Computed values

Calculations on V2Te3 (space group C2/m, no. 12) with r2SCAN+D3(BJ) yield a density of states within about 0.2 eV of the Fermi level of 0.548 states/eV per atom. Calculations on Ru3Ag2Co7 (space group P3m1) with PET-OMat-S (machine-learned potential) yield a lowest optical phonon at the zone centre (negative if imaginary) of 27.68 cm⁻¹.